GdBO₃ (Pm3̄m, cubic) | r2SCAN | unit cell volume (5 atoms): 42.70 Å³ | volume per atom: 8.540 Å³
MnPtGa (F4̄3m, cubic) | r2SCAN | unit cell volume (Z = 4): 212.2 Å³
La₂MgGaS₅ (Cmc2₁, orthorhombic) | r2SCAN | volume of the conventional unit cell (Z = 4): 787.3 Å³
ordered Co₂Ti₀.₅Zr₀.₅Si₂ (C2/m, monoclinic) | PBEsol | volume of the conventional unit cell: 257.7 Å³ | number of atoms in the cell: 20